formula  symmetry  theory  net spin magnetization [T]  experimental value
hexagonal VTiC2  P63/mmc  r²SCAN + spin-orbit coupling  0.20  -
Pd12Pt3Cu  P4/mmm  r²SCAN + spin-orbit coupling  0.24  -
monoclinic CoCrY2Si2C  Cm  r²SCAN + spin-orbit coupling  0.12  -
triclinic VSn2CsBr8  P-1  r²SCAN + spin-orbit coupling  0.06  -
Cu2MgMnS4  I-42m  r²SCAN + spin-orbit coupling  0.23  -
tetragonal MnHf2Si2  P4/mbm  r²SCAN + spin-orbit coupling  0.37  -
rhombohedral MnBi6Te10  R-3m  r²SCAN + spin-orbit coupling  0.10  -
C14 Co2Mg  -  r²SCAN + spin-orbit coupling  0.95  -
TiV3  Fm-3m  r²SCAN + spin-orbit coupling  0.17  -
MoCrRh6  P4/mmm  r²SCAN + spin-orbit coupling  0.24  -
orthorhombic Zn2FeMn  Cmmm  r²SCAN + spin-orbit coupling  1.28  -
monoclinic Pt2Ni5  C2/c  r²SCAN + spin-orbit coupling  0.64  -
NiPd5Zn2  Pbam  r²SCAN + spin-orbit coupling  0.17  -
orthorhombic CrSc2SbO8  Cmmm  r²SCAN + spin-orbit coupling  0.09  -
orthorhombic NiCoMg  Imma  r²SCAN + spin-orbit coupling  0.62  -
orthorhombic AlMn  Pnma  r²SCAN + spin-orbit coupling  1.30  AlMn (phase not stated): saturation magnetisation 0.704 T
orthorhombic Pt5Ni2V  Pbam  r²SCAN + spin-orbit coupling  0.09  -
cubic Co3Fe  Fm-3m  r²SCAN + spin-orbit coupling  2.24  -
rhombohedral Co12LaB6  R-3m  r²SCAN + spin-orbit coupling  0.59  saturation moment per atom 0.285 μB (4 K, at 2 T)
Heusler AlMnAu2  -  r²SCAN + spin-orbit coupling  0.75  saturation magnetisation 0.406 T (0 K)
orthorhombic AlFeY  Amm2  r²SCAN + spin-orbit coupling  0.14  AlFeY (MgZn2 type, P63/mmc): saturation moment per atom 0.033 μB
tetragonal In2MnCuSe4  I-42m  r²SCAN + spin-orbit coupling  0.24  -
rhombohedral RbVS2O8  R-3  r²SCAN + spin-orbit coupling  0.14  -
V2Pd8Ag  C2/m  r²SCAN + spin-orbit coupling  0.26  -